Computed values

Tl3Mn2SnF9 [P-3m1]
functional: r2SCAN+U shifted to the HSE06 gap
absorption threshold for vertical transitions at α = 1 μm⁻¹: 3.36 eV
theoretical excess of the optical onset over the energy gap: 0.10 eV
absorption threshold for vertical transitions at α = 10 μm⁻¹: 3.78 eV
optical absorption coefficient for vertical transitions at a wavelength of 589 nm: 0.00 per μm
ideal solar cell efficiency for a 0.5 μm thick absorber with direct absorption only: 1.8 %

K₂LiRhCl₆ [P3̄m1, trigonal]
functional: r2SCAN+rVV10 shifted to the HSE06 gap
absorption threshold for vertical transitions at α = 1 μm⁻¹: 3.55 eV
theoretical excess of the optical onset over the energy gap: 0.25 eV
absorption threshold for vertical transitions at α = 10 μm⁻¹: 4.73 eV
optical absorption coefficient for vertical transitions at a wavelength of 589 nm: 0.00 per μm
ideal solar cell efficiency for a 0.5 μm thick absorber with direct absorption only: 1.1 %

RbMnHP₃O₁₀ [C2, monoclinic]
functional: r2SCAN+U shifted to the HSE06 gap
absorption threshold for vertical transitions at α = 1 μm⁻¹: 3.24 eV
theoretical excess of the optical onset over the energy gap: 0.39 eV
absorption threshold for vertical transitions at α = 10 μm⁻¹: 6.58 eV
optical absorption coefficient for vertical transitions at a wavelength of 589 nm: 0.00 per μm
ideal solar cell efficiency for a 0.5 μm thick absorber with direct absorption only: 2.9 %

LaTmO₃ [Pnma, orthorhombic]
functional: r2SCAN shifted to the HSE06 gap
remark: 4f levels left out
absorption threshold for vertical transitions at α = 1 μm⁻¹: 6.53 eV
theoretical excess of the optical onset over the energy gap: 0.07 eV
absorption threshold for vertical transitions at α = 10 μm⁻¹: 6.74 eV
optical absorption coefficient for vertical transitions at a wavelength of 589 nm: 0.00 per μm
ideal solar cell efficiency for a 0.5 μm thick absorber with direct absorption only: 0.0 %